r2SCAN+U gives BaNi3(P2O7)2 (space group P21/c, monoclinic) a closest P–O contact distance of 1.51 Å, a closest Ni–O contact distance of 2.05 Å and a closest Ba–O contact distance of 2.69 Å.
r2SCAN+rVV10 predicts that C15H14N2O4 (space group C2/c, monoclinic) has a closest C–H contact distance of 1.08 Å, a closest C–O contact distance of 1.21 Å, a closest C–N contact distance of 1.34 Å and a dNN(C–C) of 1.39 Å.
DFT (r2SCAN) predicts that MgCuIn2 (space group Cmcm, orthorhombic) has a closest Cu–In contact distance of 2.69 Å and a closest Mg–Cu contact distance of 2.80 Å.
DFT (r2SCAN) gives LiAg2NpS4 (space group P2/m, monoclinic) a closest Np–S contact distance of 2.54 Å, a closest Li–S contact distance of 2.57 Å and a closest Ag–S contact distance of 2.62 Å.
r2SCAN+rVV10 predicts that La4SeBr5 (space group C2/m, monoclinic) has a closest La–Se contact distance of 2.85 Å and a closest La–Br contact distance of 3.05 Å.
DFT (r2SCAN) predicts that ScTiCo (space group P4/nmm, tetragonal) has a closest Ti–Co contact distance of 2.41 Å and a closest Sc–Co contact distance of 2.53 Å.
DFT (r2SCAN) gives Ir2Cu3Zn4 (space group C2/m, monoclinic) a closest Cu–Zn contact distance of 2.54 Å and a closest Ir–Zn contact distance of 2.58 Å.
DFT (r2SCAN) predicts that Pd6AuSn2 (space group C2/m) has a closest Pd–Sn contact distance of 2.65 Å and a closest Pd–Au contact distance of 2.75 Å.
r2SCAN+rVV10 predicts that C14H12F2N6O2S (space group P-1, triclinic) has a closest H–N contact distance of 1.04 Å, a closest C–H contact distance of 1.08 Å, a closest C–N contact distance of 1.15 Å, a closest C–F contact distance of 1.34 Å, a dNN(N–N) of 1.35 Å and a closest O–S contact distance of 1.43 Å.
r2SCAN+rVV10 predicts that Cu2MoTe4 (space group I-42m, tetragonal) has a closest Cu–Te contact distance of 2.56 Å and a closest Mo–Te contact distance of 2.57 Å.
r2SCAN+rVV10 predicts that CsNa3Pb4Br12 (space group Im-3, cubic) has a closest Na–Br contact distance of 2.89 Å, a closest Pb–Br contact distance of 3.00 Å and a closest Cs–Br contact distance of 3.99 Å.
DFT (r2SCAN) gives Y6Si2PSe3 (space group C2/m, monoclinic) a closest Y–Si contact distance of 2.81 Å, a closest Y–P contact distance of 2.83 Å and a closest Y–Se contact distance of 2.96 Å.
r2SCAN+rVV10 predicts that C10H8Cl3NOS (space group P-1) has a closest C–H contact distance of 1.08 Å, a closest C–O contact distance of 1.22 Å, a closest C–N contact distance of 1.38 Å, a dNN(C–C) of 1.39 Å, a closest C–Cl contact distance of 1.78 Å and a closest C–S contact distance of 1.80 Å.
DFT (r2SCAN) predicts that Na2PrDyO4 (space group I-4m2, tetragonal) has a closest Dy–O contact distance of 2.26 Å, a closest Na–O contact distance of 2.35 Å and a closest Pr–O contact distance of 2.38 Å.
DFT (r2SCAN) gives CaIrSiO6 (space group P-31c, trigonal) a closest Si–O contact distance of 1.79 Å, a closest Ir–O contact distance of 1.93 Å and a closest Ca–O contact distance of 2.36 Å.
r2SCAN+rVV10 predicts that CsTbCdTe3 (space group Cmcm, orthorhombic) has a closest Cd–Te contact distance of 2.79 Å, a closest Tb–Te contact distance of 3.12 Å and a closest Cs–Te contact distance of 3.81 Å.
DFT (r2SCAN) gives CsZn2In2F7 (space group R32, rhombohedral) a closest Zn–F contact distance of 1.89 Å, a closest In–F contact distance of 2.27 Å and a closest Cs–F contact distance of 3.17 Å.
DFT (r2SCAN) predicts that LaYPd4 (space group Cmcm, orthorhombic) has a dNN(Pd–Pd) of 2.72 Å, a closest Y–Pd contact distance of 2.93 Å and a closest La–Pd contact distance of 2.94 Å.
DFT (r2SCAN) predicts that BaCeTcN4 (space group P21/m, monoclinic) has a closest Tc–N contact distance of 1.77 Å, a closest Ce–N contact distance of 2.43 Å and a closest Ba–N contact distance of 2.78 Å.
r2SCAN+rVV10 gives Sr2Ag4InBi3 (space group P-4m2, tetragonal) a closest Ag–Bi contact distance of 2.77 Å, a closest Ag–In contact distance of 2.89 Å and a closest Sr–Bi contact distance of 3.53 Å.
DFT (r2SCAN) predicts that Kurrol's salt KPO3 has a closest P–O contact distance of 1.48 Å and a closest K–O contact distance of 2.70 Å.
DFT (r2SCAN) gives Ba2InGe (space group P21/m, monoclinic) a closest In–Ge contact distance of 2.86 Å and a closest Ba–Ge contact distance of 3.49 Å.
DFT (r2SCAN) gives La6Zn5Ga (space group Cmmm, orthorhombic) a closest La–Zn contact distance of 3.22 Å and a closest La–Ga contact distance of 3.24 Å.
r2SCAN+rVV10 gives OsBr2F2 (space group Cmmm) a closest Os–F contact distance of 1.89 Å and a closest Os–Br contact distance of 2.50 Å.